ZrNbCN (Pmma), +1% (001) biaxial strain, out-of-plane dimension fixed by TM -> density of states within about 0.2 eV of the Fermi level 0.251 states/eV per atom, energy relative to the unstrained cell 4.805 meV/atom, mean in-plane stress, positive in tension 6.738 GPa